CoSn (Pm-3m), on the lattice of CoAl; r²SCAN+SOC (remark: doubtful); highest spin magnetic moment among all atomic sites 0.314 μ_B
monoclinic Np<sub>2</sub>S<sub>6</sub>TiTl<sub>2</sub> (C2/m); r²SCAN+rVV10; shortest Ti–S distance 2.49 Å; shortest Np–S distance 2.76 Å; shortest Tl–S distance 3.13 Å
monoclinic Rh<sub>4</sub>Ta<sub>2</sub>Zn<sub>3</sub> (C2/m); DFT (r2SCAN); E<sub>f</sub> -0.53 eV per atom
rhombohedral Al<sub>3</sub>Mg<sub>2</sub>MnS<sub>8</sub> (R-3m); DFT (r2SCAN) (remark: without LO-TO splitting); ω<sub>max</sub>(Γ) 415 1/cm